Computed values

Crystal, Space group, Functional, Remark, Calculated band gap [eV]
copper zinc indium sulfide CuZn₃InS₅, P1, DD-r²SCANH with spin-orbit coupling, -, 2.46
barium silver selenide BaAg₃Se₃, P6₃/m, HSE06, -, 0.00
Dy₂SiO₄Se, Pbcm, HSE06, 4f levels left out, 3.72
BaSn₂Bi₂ intermetallic, I4/mmm, HSE06, -, 0.00
Eu₃SbBr₃, Pm-3m, r²SCAN+rVV10, -, 0.00
Ti₃Nb₃Pt₂ intermetallic, Pmm2, r2SCAN, -, 0.00
C8H22Al2F2N2O8P2, P-1, r²SCAN+rVV10, -, 6.42
C5H4CuN2O4, P21/c, HSE06, -, 3.83